DFT results

| formula | symmetry | method | result |
|---|---|---|---|
| C29H35NO6 | P1 | r2SCAN+rVV10 | me* 18.00 m_e |
| MgHfPt2Al2 | P-3m1 | r2SCAN | density of states at the Fermi energy including spin-orbit interaction 0.39 per eV per atom; atomization energy per atom with SOC 5.13 eV per atom |